When Nowotny–Juza lithium zinc nitride is calculated with HSE06, the ε∞ is 5.69, the optical refractive index is 2.39, the optical anisotropy Δn is 0.000, the reflectivity below the band gap is 0.168 and the electronic polarizability volume is 4.19 Å³ per formula unit.